DFT results

Compound  Symmetry  Method  Theoretical bandgap [eV]
BiLi<sub>2</sub>Pt  F-43m  r2SCAN meta-GGA  0.00
FGa<sub>3</sub>O<sub>4</sub>  P-3  r²SCAN+rVV10  3.77